Simulation summary

Compound, Symmetry, Theory, Isochoric heat capacity (50 K) [J/(mol K)], Isochoric heat capacity (100 K) [J/(mol K)], Isochoric heat capacity (200 K) [J/(mol K)], Isochoric heat capacity (298 K) [J/(mol K)], Isochoric heat capacity (600 K) [J/(mol K)], Isochoric heat capacity (1000 K) [J/(mol K)], measured
magnesium indium aluminum sulfide MgInAlS4, I-4, r2SCAN meta-GGA, 37.8, 80.5, 132.3, 151.9, 168.7, 172.2, -
MgMnCr4Se8, F-43m, r2SCAN meta-GGA, 84, 204, 298, 325, 343, 347, -
strontium yttrium oxide SrY2O4, Pnma, r2SCAN meta-GGA, 23.1, 66.5, 121.8, 145.6, 166.6, 171.5, -
strontium manganese platinum oxide SrMnPtO6, P312, r2SCAN meta-GGA, 29.7, 69.3, 132.3, 169.2, 207.9, 217.8, -
copper tin fluoride CuSnF6, P-1, r2SCAN meta-GGA, 35.2, 85.6, 141.6, 166.4, 189.6, 196.0, -
gadolinium lutetium oxide Gd7LuO12, I2_12_12_1, r2SCAN meta-GGA, 78, 192, 346, 414, 474, 490, -
rubidium iodide RbI2, I4/mmm, r²SCAN+rVV10, 56.7, 69.0, 73.2, 74.1, 74.7, 74.7, -
eta-TiNi3, P63/mmc, r2SCAN meta-GGA, 12.4, 48.8, 81.6, 90.8, 97.6, 98.8, heat capacity = 93.5 J/(mol K) (298 K)
Cu2BeSnS4, I-42m, r2SCAN meta-GGA, 45.6, 95.2, 152.0, 174.4, 192.8, 196.8, -
alpha-Tb2S3, -, r2SCAN meta-GGA, 32.5, 72.0, 105.5, 115.5, 122.5, 124.0, -
copper iron vanadium oxide CuFeV2O7, C2, r²SCAN+U, 42, 97, 168, 207, 252, 265, -
silver zinc gallium selenide AgZn2GaSe4, I-42m, r2SCAN meta-GGA, 73.6, 136.8, 179.2, 189.6, 196.8, 198.4, -